Simulation summary

We ran r2SCAN on Hf5Zr5Sn6 (space group Amm2) and found that its density of states at the Fermi level with spin-orbit coupling is 0.49 per eV per atom.

We ran r2SCAN on YScAg2 (space group P4/mmm) and found that its shear modulus μ is 30.3 GPa, its Young's modulus is 80.6 GPa, its Poisson coefficient is 0.33, its density is 6.65 g/cc, its K is 79.4 GPa and its A_U is 0.31.